{"compound": "barium gold tin arsenide (BaAuSn₂As)", "space_group": "Cmcm", "method": "r2SCAN+rVV10", "width of hyperbolic range [eV]": 0.00, "mean interband ε2 from 800 to 2500 nm": 39}